DFT results

r2SCAN run on Ag2PdIrF8 [P-1] finished: shortest Ir–F bond length = 1.93 Å, shortest Pd–F bond length = 1.96 Å, shortest Ag–F bond length = 2.32 Å
r2SCAN run on Sc2OsZn [P4/mmm] finished: shortest Sc–Os bond length = 2.77 Å, shortest Sc–Zn bond length = 2.91 Å